| compound | symmetry | functional | result |
|---|---|---|---|
| Cu5Ge | R32 | r²SCAN+SOC | unit cell volume (hexagonal axes) 216.1 Å³; number of formula units Z 3; volume per atom 12.01 Å³ |
| RhKSe2 | R3m | rev-vdW-DF2 | volume of the unit cell (hexagonal axes) 280.6 Å³; number of atoms in the cell 12 |
| MoY2Ca3O9 | P-3m1 | HSE06 | conventional cell volume 218.1 Å³; number of atoms in the cell 15; volume per atom 14.54 Å³ |
| SnPb3 | P-4m2 | PBE | volume of the conventional unit cell 168.5 Å³; number of atoms in the cell 4; volume per atom 42.12 Å³ |
| Cs3PaSn2Te6 | C2/m | r²SCAN+rVV10 | conventional cell volume (Z = 2) 965.0 Å³ |
| Ni2CoFeB2 | Fmm2 | PET-OMat-S (machine-learned potential) | cell volume V 210.0 Å³; number of atoms in the cell 24 |
| CsBaBiPoO6 | F-43m | HSE06 | unit cell volume 650.4 Å³; number of formula units Z 4 |
| Be2PdBr4Cl2 | C2/m | optB86b-vdW | volume of the unit cell 460.4 Å³; number of formula units Z 2 |
| BaC2 | C2/m | PBEsol | unit-cell volume (Z = 4) 270.1 Å³ |
| WBO4 | I41/a | r²SCAN+U | unit cell volume (Z = 4) 190.6 Å³; volume per atom 7.940 Å³ |
| GeVO4 | Cmmm | r²SCAN+U | conventional cell volume 114.6 Å³; number of atoms in the cell 12; volume per atom 9.550 Å³ |
| WNb2Si6 | C222 | r²SCAN+SOC | cell volume V 254.1 Å³; number of formula units Z 2 |
| Sr4LiB3N6 | Im-3m | r2SCAN | conventional cell volume 412.7 Å³; number of formula units Z 2 |
| Pd4Ru3 | C2/m | BEEF-vdW | unit cell volume (Z = 2) 208.4 Å³ |
| MnY2Si2 | C2/m | r2SCAN | unit cell volume 404.0 Å³; number of atoms in the cell 20 |
| Ba2CsI5 | Cmcm | HSE06 | volume of the unit cell (Z = 4) 1796 Å³ |